DFT results

| formula | symmetry | theory | r2SCAN saturation magnetization μ_0M_s [T] |
|---|---|---|---|
| Fe7RuO12 | P1 | r2SCAN | 0.23 |